First-principles data

r²SCAN predicts that the (10$\bar{1}$0) hexagonal Ti$_{5}$Sn$_{4}$ surface in P6$_{3}$/mcm has a surface energy σ of 1.25 J m⁻².
r²SCAN predicts that the (001) monoclinic SmMoO$_{4}$F surface in P2$_{1}$/c (O-terminated, with F (out of OF), O (out of OF) and Mo beneath) has a surface energy σ of 0.66 J m⁻².
r²SCAN predicts that the (211) tetragonal Mn$_{7}$Pd$_{9}$ surface in I4/mmm has a surface energy σ of 1.81 J m⁻².
r²SCAN+U gives the (210) tetragonal LiCuO surface in I4/mmm a surface energy σ of 0.62 J m⁻².
r²SCAN+U predicts that the (11-20) surface of SrMn7O8 in P3m1 has a surface energy σ of 0.89 J m⁻².
r²SCAN gives the (01-15) surface of Be2GaF7 in R-3 a surface energy σ of 0.64 J m⁻².
BEEF-vdW gives the (010) monoclinic PdNiSn$_{4}$ surface in P2$_{1}$/c (10.4 Å thick film) (remark: doubtful: it includes the strain energy of another functional's geometry) a surface energy σ of 0.57 J m⁻².
r²SCAN+rVV10 gives the (110) cubic Au$_{3}$AsS$_{3}$ surface in P$\bar{4}$3m (remark: may be polar) a surface energy σ of 0.47 J m⁻².
r²SCAN gives the (131) orthorhombic Mo$_{5}$B$_{6}$ surface in Cmmm a surface energy σ of 2.21 J m⁻².
r²SCAN gives the (100) monoclinic Rb$_{2}$Sb$_{4}$S$_{7}$ surface in P2$_{1}$/c a surface energy σ of 0.17 J m⁻².
GGA-PBEsol gives the (001) surface of VP4 in C2/m (19.5 Å film) a surface energy σ of 1.55 J m⁻².
MS-PBEl gives the (11$\bar{2}$0) rhombohedral BaAgZn$_{2}$ surface in R$\bar{3}$m (4.5 Å thick film) (remark: doubtful: it includes the strain energy of another functional's geometry) a surface energy σ of 0.62 J m⁻².
r²SCAN gives the (001) surface of Rb4Hf4Ge3O16 in Pba2 (remark: may be polar) a surface energy σ of 0.77 J m⁻².
r²SCAN+rVV10 gives the (10$\bar{1}$1) rhombohedral SnBi$_{3}$ surface in R$\bar{3}$m (terminated by 2 Bi, with SnBi beneath) a surface energy σ of 0.48 J m⁻².
r²SCAN gives monoclinic O6PtSbSr2(20-1) in #12 (outermost layer a half layer of O, subsurface a half layer of Sb, a half layer of O and Sr) a surface energy σ of 1.10 J m⁻².
r²SCAN+U+rVV10 predicts that a (011)-oriented surface of ziesite (Cu$_{2}$V$_{2}$O$_{7}$) has a surface energy σ of 0.68 J m⁻².
r²SCAN predicts that the (112) surface of TaIrSi in Pnma has a surface energy σ of 2.42 J m⁻².
PBEsol+SOC predicts that the (001) orthorhombic UPt surface in Cmcm (4.0 Å thick film) has a surface energy σ of 1.73 J m⁻².
r²SCAN+rVV10 gives the (0001) trigonal SnH$_{6}$S$_{2}$Cl$_{6}$ surface in P321 a surface energy σ of 0.10 J m⁻².
r²SCAN gives the (111) orthorhombic Y$_{2}$Te$_{3}$S$_{2}$ surface in Cmcm (remark: perhaps lowered by a distortion) a surface energy σ of 0.10 J m⁻².
r²SCAN+rVV10 predicts that the (111) orthorhombic CsSnCl$_{3}$ surface in Pnma has a surface energy σ of 0.18 J m⁻².
r²SCAN+rVV10 predicts that the (001) surface of K5NaHg3PbSn2 in C2/m has a surface energy σ of 0.15 J m⁻².
r²SCAN+rVV10 gives a (0001)-oriented surface of tungstenite (WS$_{2}$) in P6$_{3}$/mmc (S-terminated, with W beneath) a surface energy σ of 0.19 J m⁻².
r²SCAN gives a (111) slab of orthorhombic CrLaO3 (remark: may be polar) a surface energy σ of 1.82 J m⁻².
r²SCAN+U gives the (010) surface of NiGeO2 in P21 (remark: may be polar) a surface energy σ of 0.70 J m⁻².
r²SCAN+rVV10 predicts that the (011) surface of SrSc2Se4 in P2/m has a surface energy σ of 0.66 J m⁻².
r²SCAN predicts that the (110) cubic Co$_{3}$RhIn$_{4}$ surface in Im$\bar{3}$m has a surface energy σ of 1.14 J m⁻².
r²SCAN+rVV10 predicts that the (102) tetragonal KSn$_{2}$Br$_{5}$ surface in I4/mcm (Sn-terminated, with Br beneath) has a surface energy σ of 0.19 J m⁻².
HSE predicts that the (100) tetragonal Y$_{4}$BiTe$_{3}$ surface in I4/mmm (9.2 Å thick film) (remark: doubtful: it includes the strain energy of another functional's geometry) has a surface energy σ of 0.40 J m⁻².
r²SCAN+rVV10 gives the (100) monoclinic Ag$_{2}$AsS$_{2}$ surface in Pc (remark: may be polar) a surface energy σ of 0.35 J m⁻².
r²SCAN predicts that the (10-12) surface of Ti5Sn3 in P63/mcm has a surface energy σ of 1.48 J m⁻².
r²SCAN gives the (111) orthorhombic PrNiGe$_{3}$ surface in Cmmm (spin-restricted) a surface energy σ of 1.15 J m⁻².